DFT results

NbCuO₃ (C2/m), biaxial ε∥ = +3%, (100) plane by r²SCAN → maximum first-shell bond length around oxygen 2.074 Å, out-of-plane strain normal to (100) -1.312 %
Bi₂PtPdO₈ (P2/m), biaxial ε∥ = +0.5%, (100) plane by GGA-PBEsol → maximum first-shell bond length around oxygen 2.387 Å, out-of-plane strain normal to (100) -0.712 %
C10H22MgN4O16P4 (P-1), at 4 GPa by rVV10 → maximum first-shell bond length around oxygen 1.781 Å, volume change -10.70 %
wolframite-type NiMoO4 (P2/c), +2.4% uniaxial strain along [100] by HSE (remark: not the ground state) → maximum first-shell bond length around oxygen 2.154 Å, average strain perpendicular to the loading direction -0.720 %
TiZr₂HfO₈ (Pm), biaxial ε∥ = +1%, (001) plane by r²SCAN → maximum first-shell bond length around oxygen 2.159 Å, out-of-plane strain normal to (001) -1.576 %